First-principles data

Ca2Au2ZnIn3 [Cm] was studied in r²SCAN, where its distance between the nearest gold and zinc atoms equals 2.72 angstrom, its distance between the nearest gold and indium atoms equals 2.81 angstrom and its distance between the nearest calcium and gold atoms equals 3.00 angstrom.